{"formula": "ScBiO4", "sg": "C2/c", "xc": "SevenNet-l3i5 (machine-learned potential)", "unit cell volume (Z = 4) [Å³]": 299.3}
{"formula": "ZrCuAg", "sg": "I4mm", "xc": "r2SCAN+SOC", "unit cell volume (Z = 2) [Å³]": 102.4}
{"formula": "Au2In4Bi", "sg": "R-3m", "xc": "r2SCAN", "unit cell volume (hexagonal axes, Z = 3) [Å³]": 541.0}
{"formula": "DyNiSb2", "sg": "P4/nmm", "xc": "PET-OMat-S (machine-learned potential)", "unit cell volume [Å³]": 177.7, "number of formula units Z": 2}
{"formula": "Ti2HfTa2Si5", "sg": "R3m", "xc": "r2SCAN+D3(BJ)-ATM", "unit cell volume (hexagonal axes) [Å³]": 508.7, "number of formula units Z": 3}
{"formula": "Sc7IrBr12", "sg": "R-3", "xc": "r2SCAN+rVV10", "unit cell volume (hexagonal axes) [Å³]": 1608, "number of atoms in the cell": 60}
{"formula": "AuMnS2", "sg": "R-3m", "xc": "SevenNet-l3i5 (machine-learned potential)", "unit cell volume (hexagonal axes) [Å³]": 214.3, "number of atoms in the cell": 12}
{"formula": "TaZr3CN3", "sg": "Pmm2", "xc": "HSE06", "unit cell volume [Å³]": 93.59, "number of atoms in the cell": 8}
{"formula": "ZrGaNi6", "sg": "P4/mmm", "xc": "r2SCAN", "unit cell volume (8 atoms) [Å³]": 95.48}
{"formula": "La2OsPtP2O2", "sg": "P-4m2", "xc": "r2SCAN", "unit cell volume (Z = 1) [Å³]": 140.3}
{"formula": "ordered GaSe0.5S0.5", "sg": "Imm2", "xc": "r2SCAN+D3(BJ)", "unit cell volume (32 atoms) [Å³]": 737.4, "volume per atom [Å³]": 23.04}
{"formula": "InGa2Sb3", "sg": "P3m1", "xc": "r2SCAN", "unit cell volume [Å³]": 371.7, "number of formula units Z": 2}
{"formula": "dicalcium cuprate", "sg": "Immm", "xc": "rev-vdW-DF2", "unit cell volume (Z = 2) [Å³]": 149.3}
{"formula": "HfTaTi2Ge4Si4", "sg": "C222", "xc": "PBE", "unit cell volume [Å³]": 380.7, "number of formula units Z": 2}
{"formula": "In4TeSe2S", "sg": "P3m1", "xc": "r2SCAN+D3(BJ)", "unit cell volume [Å³]": 243.0, "number of formula units Z": 1, "volume per atom [Å³]": 30.38}
{"formula": "YBi3Se4", "sg": "Pm-3m", "xc": "MACE-MPA-0 (machine-learned potential)", "unit cell volume [Å³]": 225.1, "number of atoms in the cell": 8, "volume per atom [Å³]": 28.14}